DFT results

r2SCAN run on Ti2TaSb (space group Ama2) finished: Bader volume averaged over Ti sites = 12.4 Å3, Bader volume averaged over Ta sites = 20.8 Å3, Bader volume averaged over Sb sites = 26.2 Å3
r2SCAN+rVV10 run on KPu2SnBr8 (space group P2/m) finished: magnetic moment = 0.9 μB per atom